First-principles data

At the r²SCAN+rVV10 level, Eu3GaP3 in Cmce shows a ρλ along the worst axis of 115 ×10⁻¹⁶ Ω m² and a transport spin polarization P_t of 48 %.
At the SevenNet-l3i5+D3(BJ) (machine-learned potential) level, La2CI2 in P-3m1 shows a bulk modulus K of 29 GPa.
At the DFT (PBEsol) level, AgBTeSe in I2_12_12_1 shows an electron band mass of 0.20 m₀.
According to r²SCAN+U, BiCr2IrO8 in Cmmm has an absolute value of the spin moment μ_S at the Cr site (SOC included) of 2.32 Bohr magnetons, an absolute value of the spin moment μ_S at the Ir site (SOC included) of 0.59 Bohr magnetons and a net spin magnetisation including spin-orbit coupling of 4.20 μB per formula unit.
At the HSE06 + spin-orbit coupling level, holes in AgAsS in Pnma shows a thermoelectric power at 900 K and a carrier density of 1e+18 cm⁻³ of 24 uV/K, a thermoelectric power at 900 K and a carrier density of 1e+19 cm⁻³ of 324 uV/K, a thermoelectric power at 900 K and a carrier density of 1e+20 cm⁻³ of 191 uV/K and a thermoelectric power at 900 K and a carrier density of 1e+21 cm⁻³ of 103 uV/K.
According to MS-B86bl, FeZn6 in Fm-3m (spins ferromagnetic) has an electronic density of states near the Fermi level (within about 0.4 eV) of 0.307 states/eV per atom and a maximum site-projected spin moment of 1.798 Bohr magnetons.
At the PET-OMat-S (machine-learned potential) level, Ag2SbAlTe4 in C2 shows a formation energy per atom of -0.17 eV atom⁻¹.
According to r²SCAN+rVV10, Bi2CuInO6 in P-1 has a D_calc of 8.87 g cm⁻³ and a crystal binding energy relative to isolated atoms of 4.18 eV atom⁻¹.
According to hybrid DFT (HSE06), phosphorus on the oxygen site in melt-quenched amorphous Al18.18O63.64Zr18.18 (remark: this method missed its lab check; a learned potential made the glass) has a 1σ site-to-site variation in the vertical trap level above E_V, charge state change 0 to +1 of 0.77 eV, a 1σ site-to-site variation in the vertical trap level above E_V, charge state change 0 to -1 of 0.52 eV and a 1σ site-to-site variation in the vertical trap level above E_V, charge state change -1 to 0 of 0.28 eV.
At the rVV10 level, TiZr2S2Se4 in C2/m (+0.75% biaxial strain in the (010) plane) shows a distance from zirconium to the furthest atom in its first coordination sphere of 2.721 Å and a lattice strain perpendicular to the (010) planes of -0.240 %.
According to RS-DDH, K2MgCl2I2 in I4/mmm has a theoretical largest spacing between adjacent energy levels near the Fermi level of 6.061 eV and a theoretical gap between the highest occupied and lowest unoccupied levels of 6.061 eV.
At the PET-OMat-S (machine-learned potential) level, delta-AuSn in P6_3/mmc (-1.2% biaxial strain in the (0001) plane) shows a lowest Γ-point phonon frequency excluding acoustic modes (imaginary reported as negative) of 47.77 cm-1.